r2SCAN predicts that CoSc₂Mg [P4/mmm] has an a-axis length of 3.194 Å, a c-axis lattice parameter of 7.773 Å, a density of 3.627 g/cc and a mean NN distance of 2.838 Å.